We ran DFT (r2SCAN) on D019 MoCo₃ and found that its modulus of rigidity is 121 GPa, its Young's modulus E is 308 GPa, its Poisson's ratio σ is 0.28, its mass density is 9.82 g/cm3, its bulk modulus B is 231 GPa and its universal anisotropic index is 0.13.
When Fe2(SeO3)3 (P63/m) is calculated with hybrid DFT (HSE06), the calculated band gap E_g is 3.7 eV.